Calculated properties

According to PBE+D3(BJ), In$_3$GaSe$_3$S (P3m1) has a volume of the conventional unit cell of 218.2 Å³ and a number of atoms in the cell of 8.